Computed values

## tetragonal Fe4Te3S (space group #99)
r²SCAN+rVV10 results
magnetic moment: 0.00 μB per atom

## tetragonal Eu2GaO3F (space group #129)
r²SCAN results
magnetic moment: 2.00 μB per atom

## Ba4TiRuO8 (space group Cmmm), -1.5% uniaxial strain along [010]
r²SCAN results
magnetic moment: 0.14 μB per atom

## body-centered cubic molybdenum
r²SCAN+D3 results
magnetic moment: 0.00 μB per atom